Calculated properties

GaIrTiMg (F-43m); r²SCAN with spin–orbit coupling (remark: The undoped crystal's own electrons and holes change the coefficient by 10 μV/K or more up to 10¹⁸ per cm³ at 900 K, and the second set's often at heavier doping and lower temperature too. Those values hang on the gap, and on giving electrons and holes the same relaxation time. HSE06 gives these bands a gap of 1.49 eV); intrinsic thermopower at 600 K with a scattering rate proportional to the density of states: 832 μV/K; intrinsic thermopower at 900 K with a scattering rate proportional to the density of states: 556 μV/K
Ti10Ge7 (P-31m); r2SCAN meta-GGA; shear elastic modulus: 88.5 GPa; Young's modulus (Y): 219 GPa; transverse contraction ratio: 0.24; density: 6.05 g cm⁻³; modulus of hydrostatic compression: 139 GPa; universal anisotropy: 0.29
Si2C3 (C2/m), uniaxial strain ∥ [100]: +2%, transverse dimensions constant; TASK; directionally averaged hole effective mass (harmonic mean): 0.387 mₑ
Pd5Mg2Si (Pbam); r2SCAN meta-GGA; principal EFG component Vzz at the Mg site: 0.42 ×10²¹ V/m²; ηQ(Mg): 0.45; modulus of the magnesium nuclear quadrupole coupling e²Qq/h: 2.02 MHz; frequency of the uppermost Mg NQR line: 0.584 MHz; principal EFG component Vzz at the Si site: 2.54 ×10²¹ V/m²; ηQ(Si): 0.24
GaIn2Ti3 (Cmmm); r2SCAN meta-GGA; C44: 89.0 GPa; C55: 90.8 GPa; C66: 77.6 GPa
hexagonal erbium disilicide; DFT (PBEsol) (remark: not the ground state); N(E) within ~0.2 eV of EF: 2.467 states/eV per atom; average Fermi velocity: 0.961 10⁵ m/s; spin polarization near EF: -84.92 %; maximum local spin moment: 2.433 Bohr magnetons
IrRh (R-3m); r2SCAN meta-GGA; plasma frequency ωp: 9.76 eV; root mean square (RMS) electron velocity on the Fermi surface: 6.95 ×10⁵ m/s; resistivity–mean free path product (ρλ): 3.72 ×10⁻¹⁶ Ω m²; minimum plasma energy ħω_p: 9.43 eV; largest intraband plasma frequency: 9.93 eV; ρ0λ along the best axis: 3.59 ×10⁻¹⁶ Ω m²
Co5Ca2C4 (Fmmm); r2SCAN meta-GGA; color coordinate L*: 75; redness (a*): -1; CIELAB b*: 1; chroma (C*ab): 1
C9H10AgNO2 (P2_1); r²SCAN+rVV10; energy separation between the two highest valence bands: 0.12 eV
alpha-quartz-type boron arsenate, O vacancy, 6c position, (x, y, z) = (0.13, 0.72, 0.29); HSE06 hybrid DFT; trap level Et − Ev (0/2+): 2.37 eV; trap depth Ec − Et (0/2+): 4.20 eV
GaPt2Ti2Sb (I-42d); r2SCAN meta-GGA (remark: without LO-TO splitting); highest Γ-point phonon frequency: 286 cm⁻¹
TiC2N6H12F6 (C2/m); HSE06 hybrid DFT; computed Eg: 4.39 eV
MgCa4N (Cmcm); r²SCAN+rVV10; net magnetization: 0.05 μ_B/atom
Sr2SnS4 (P21/m); HSE06 hybrid DFT; computed smallest direct band-gap energy Eg,dir: 3.14 eV; computed band-gap energy (incl. SOC): 3.14 eV; computed direct band gap with SOC: 3.14 eV
Ga6Ag6Ca (Immm); r2SCAN meta-GGA; average QTAIM atomic volume of Ca: 14.3 Å^3; average QTAIM atomic volume of Ag: 19.5 Å^3; average QTAIM atomic volume of Ga: 16.7 Å^3
PuU3N4 (Cmmm); r2SCAN meta-GGA; volume per atom: 14.9 Å³ per atom
ScY3O6 (Cmc2_1), Zr replacing Y, Wyck. 8b, frac. coords. 0.2 0.39 0.05; r²SCAN with HSE06 band edges; trap level Et − Ev (0/+): 4.50 eV; trap depth Ec − Et (0/+): 0.89 eV
BaSi2As2 (P4_2mc), temperature: 600 K; r²SCAN+rVV10; upper cut-off frequency enclosing 50% of the integrated spectral thermal conductivity κ(ω) for 100 nm grains: 42 cm⁻¹; upper cut-off frequency enclosing 90% of the integrated spectral thermal conductivity κ(ω) for 100 nm grains: 164 cm⁻¹
NiRh3 (R-3m); TM; N(E) within ~0.2 eV of EF: 1.410 states/eV per atom; average Fermi velocity: 3.989 10⁵ m/s; spin polarization near EF: -14.50 %; maximum local spin moment: 0.596 Bohr magnetons
Sr6NiPd (P-31c); r2SCAN meta-GGA (remark: metallic, and in good metals electrons carry most of the heat); B/G ratio: 1.73; vl: 3.08 km s⁻¹; sound velocity vT (shear mode): 1.76 km s⁻¹; average sound speed v_avg: 1.96 km s⁻¹; Debye temperature TD: 167 K; κ_min: 0.30 W/m-K
Ba3NI3 (C2/m); r²SCAN+rVV10; hole effective mass at 5° from the a axis: 3.5 mₑ; hole effective mass at 5° from the normal to the ab plane: 4.8 mₑ; effective mass of holes in the b direction: 38 mₑ
Th4Nd3N7 (R3), wavelength: 633, thickness: 10; DFT (PBEsol); CIE a*: 6; CIE b*: -18; CIE 1976 a,b chroma: 19; flat-surface solar absorptance: 46 %; daylight transmittance at a film thickness of 10 nm: 81 %; hyperbolic window width ΔE: 0.00 eV
AlZn2MgCa (I-4m2), under biaxial strain of +0.75% in the (001) plane; r2SCAN meta-GGA; lowest zone-centre optic mode frequency (negative when imaginary): 104.9 cm⁻¹
NiFe3 (P4/mmm); r2SCAN meta-GGA; reflectivity (450 nm): 57 %; reflectivity (550 nm): 53 %; reflectivity (633 nm): 56 %; reflectivity (650 nm): 56 %